Computed values

[r2SCAN-L] CaPt2Ge2 (I4/mmm): unit cell volume = 193.3 Å³, number of formula units Z = 2
[r2SCAN meta-GGA] Hg2Zn3S4Se (Imm2): unit cell volume = 451.4 Å³, number of formula units Z = 2
[r2SCAN+D3(BJ)] demicheleite-(I) (bismuth sulfide iodide): unit cell volume (Z = 4) = 373.1 Å³
[DFT (PBE)] Mg2Zn3CdSSe5 (P3m1): unit cell volume (Z = 1) = 300.8 Å³
[r2SCAN+rVV10] hexagonal InGaO3: unit cell volume (10 atoms) = 114.2 Å³
[r2SCAN meta-GGA] ordered GaP0.2Sb0.8 (Imm2): unit cell volume (20 atoms) = 538.3 Å³, volume per atom = 26.91 Å³
[HSE06 hybrid DFT] Ga4PAs2Sb (I-4): unit cell volume = 378.3 Å³, number of atoms in the cell = 16
[r2SCAN meta-GGA] MgAl2SiP4 (Pmc21): unit cell volume = 663.0 Å³, number of formula units Z = 4